According to DFT (r2SCAN), LaAm3N4 (space group Cmmm, orthorhombic) has a density of states at the Fermi level with spin-orbit coupling of 0.97 per eV per atom.
According to hybrid DFT (HSE06), C20H20N2O8Zn (space group P-1) has a calculated Eg (1L) of 2.85 eV.
At the DFT (r2SCAN) level, Ba3SrZn4 (space group P4/mmm) shows a principal EFG component Vzz at the Sr site of 2.07 ×10²¹ V/m², an EFG asymmetry (Sr) of 0.00, an absolute value of eQV_zz/h at the strontium nucleus of 15.3 MHz and a frequency of the uppermost Sr NQR line of 2.54 MHz.
At the r2SCAN+rVV10 level, the (310) surface of cubic CsGeBr3 (space group Pm-3m) (ending in half a plane of CsGeBr over 2 Br, from the bulk band edges) shows an E_vac − E_CBM of 3.51 eV.